Simulation summary

Q: What does DFT (PBEsol) give for CaFe2SiP (I4mm, #107)?
A: The cell volume (Z = 2) is 142.5 Å³ and the volume per atom is 14.25 Å³.

Q: What does r²SCAN+rVV10 give for CuInZrTe4 (P4/nmm)?
A: The cell volume is 356.7 Å³, the number of atoms in the cell is 14 and the volume per atom is 25.48 Å³.

Task: estimate the SOGGA result for Hf3Pd intermetallic (Pm-3n, #223).
Answer: cell volume (8 atoms) 152.3 Å³ and volume per atom 19.04 Å³

Task: estimate the DFT (r2SCAN) result for Ag2Ga6Al intermetallic (R3, #146).
Answer: cell volume (hexagonal axes, Z = 3) 486.3 Å³ and volume per atom 18.01 Å³